CsBOS (Pnma) / r2SCAN+rVV10 / ρ: 3.43 g cm⁻³ / cohesive energy (E_coh): 5.03 eV atom⁻¹
ZnSiN2 (R-3m) / PBEsol / lowest optical-branch frequency at the BZ center (negative for an imaginary mode): 96.42 cm^-1 / ⟨ε∞⟩: 6.742 / direction-averaged n(0): 2.597 / linear birefringence (e-ray index minus o-ray index): 0.157; vs lab value: ZnSiN2 (Pna21): refractive index 2.18 (film, at 676.4 nm, in the basal plane, TM guided mode, assumed to be n_y)
zeta-Fe2N-type V2C / r²SCAN / ρ: 5.84 g cm⁻³ / formation energy ΔEcp relative to the most competing phases: 9 meV atom⁻¹ / cohesive energy (E_coh): 6.22 eV atom⁻¹ / total density of states (TDOS) at EF: 0.46 per eV per atom; vs lab value: V2C (Fe2N type, P63/mmc): density 5750 kg/m³
galena (PbS) (Fm-3m) / PBEsol / bulk modulus K: 60 GPa; vs lab value: bulk modulus 52 GPa
TiWRuAl (F-43m) / PBEsol / bulk modulus K: 211 GPa
TlLaSe2 (P63/mmc) / r2SCAN+rVV10 / net magnetization: 0.00 μB per atom
ScCuCdP2 (P3m1) / HSE06 with spin-orbit coupling / theoretical E_gap: 0.11 eV
Mg2AlB6 (P6/mmm) / r²SCAN / ρ: 2.85 g cm⁻³ / formation energy ΔEcp relative to the most competing phases: 1 meV atom⁻¹